First-principles data

With DFT (r2SCAN), we obtain for HfTi2Ru6Fe3C3 (C2/m) a unit-cell volume (30 atoms) of 366.3 Å³.
With DFT (PBEsol), we obtain for B₅N₄P (I-4, no. 82) a unit-cell volume (20 atoms) of 138.6 Å³ and a volume per atom of 6.928 Å³.
Calculations on NaHS (I4/m, no. 87) with SCAN0 yield a unit-cell volume of 412.0 Å³ and a number of formula units Z of 8.
Calculations on SrMgTe₂ (I4/mcm, no. 140) with r2SCAN+rVV10 yield a unit-cell volume of 488.2 Å³ and a number of atoms in the cell of 16.
With PET-OMat-S (machine-learned potential), we obtain for Ta₂PtCu₃ (R-3m, no. 166) a unit-cell volume (hexagonal axes) of 260.1 Å³, a number of formula units Z of 3 and a volume per atom of 14.45 Å³.
With PET-OMAD-S (machine-learned potential), we obtain for Hf₈C₃N₃ (C2/m, no. 12) a unit-cell volume of 377.0 Å³ and a number of formula units Z of 2.
With GFN1-xTB (tight binding), we obtain for AlB₃P₄ (Imm2, no. 44) a unit-cell volume of 300.7 Å³ and a number of formula units Z of 2.
With DFT-LDA, we obtain for GaSe (F-43m, no. 216) a unit-cell volume (8 atoms) of 224.4 Å³ and a volume per atom of 28.05 Å³.
Calculations on In₈AsP₃Sb₄ (P3m1, no. 156) with PET-OMAD-S (machine-learned potential) yield a unit-cell volume of 482.5 Å³, a number of formula units Z of 1 and a volume per atom of 30.16 Å³.
Calculations on LuTaO₄ (P2/c, no. 13) with HSE03 yield a unit-cell volume (12 atoms) of 148.7 Å³.
With MACE-MPA-0 (machine-learned potential), we obtain for Ta₂Nb₃ (Fmmm, no. 69) a unit-cell volume of 366.7 Å³ and a number of formula units Z of 4.
With DFT (PBEsol), we obtain for BaTa₂O₆ (P-31m, no. 162) a unit-cell volume of 138.9 Å³ and a number of formula units Z of 1.
With DFT (PBEsol), we obtain for AlS (Fm-3m) a unit-cell volume (8 atoms) of 134.9 Å³ and a volume per atom of 16.86 Å³.
Calculations on Ti₃NbAl₁₂ (Im-3m, no. 229) with DFT (r2SCAN) yield a unit-cell volume (32 atoms) of 496.2 Å³ and a volume per atom of 15.51 Å³.
Calculations on ScYN₂ (P4/mmm, no. 123) with SevenNet-l3i5 (machine-learned potential) yield a unit-cell volume (Z = 1) of 53.30 Å³.
With DFT (r2SCAN), we obtain for tetragonal YPO₄ a unit-cell volume of 286.4 Å³ and a number of formula units Z of 4.
Calculations on rock-salt ZrN (Fm-3m, no. 225) with DFT (PBE) yield a unit-cell volume of 97.87 Å³ and a number of atoms in the cell of 8.
With DFT (r2SCAN), we obtain for AsSeI (P2₁/c, no. 14) a unit-cell volume of 392.8 Å³ and a number of atoms in the cell of 12.
With hybrid DFT (HSE06), we obtain for Nb6RhAu (Pm-3) a unit-cell volume (8 atoms) of 137.5 Å³.
Calculations on Mg₄RhNi (I422, no. 97) with optB86b-vdW yield a unit-cell volume (Z = 2) of 212.2 Å³.
Calculations on Zn₄P₃ (R-3m, no. 166) with rev-vdW-DF2 yield a unit-cell volume (hexagonal axes, Z = 3) of 350.3 Å³.
With DFT (r2SCAN), we obtain for Ag2InGaSe4 (I-42m) a unit-cell volume of 421.9 Å³, a number of atoms in the cell of 16 and a volume per atom of 26.37 Å³.
Calculations on CoPt₈ (I4/mmm, no. 139) with EAM (force field) yield a unit-cell volume (Z = 2) of 262.0 Å³ and a volume per atom of 14.56 Å³.
Calculations on AgCdSb₂O₇ (Imma, no. 74) with DFT (r2SCAN) yield a unit-cell volume (Z = 4) of 543.8 Å³ and a volume per atom of 12.36 Å³.
With MACE-MPA-0 (machine-learned potential), we obtain for Pb₄SOSeTe (P2/m, no. 10) a unit-cell volume (Z = 1) of 226.5 Å³.
With SevenNet-0 (machine-learned potential), we obtain for Co₂Au (I4/mmm, no. 139) a unit-cell volume of 81.10 Å³, a number of atoms in the cell of 6 and a volume per atom of 13.52 Å³.
With HISS, we obtain for 4H-Ag a unit-cell volume (4 atoms) of 71.10 Å³.
Calculations on KLiY2Ge2S6 (P21/m) with DFT (PBEsol) yield a unit-cell volume of 1104 Å³ and a number of formula units Z of 4.
Calculations on WC-type MoN (P-6m2, no. 187) with PET-OMat-S (machine-learned potential) yield a unit-cell volume of 20.35 Å³ and a number of atoms in the cell of 2.
Calculations on NaBaZrNbO6 (F-43m) with DFT-LDA yield a unit-cell volume of 531.4 Å³ and a number of atoms in the cell of 40.
With DFT (PBEsol), we obtain for Ruddlesden–Popper Sr₃Ti₂O₇ (I4/mmm, no. 139) a unit-cell volume of 305.3 Å³, a number of formula units Z of 2 and a volume per atom of 12.72 Å³.
With SevenNet-l3i5 (machine-learned potential), we obtain for rock-salt SnSe (Fm-3m, no. 225) a unit-cell volume (Z = 4) of 222.7 Å³.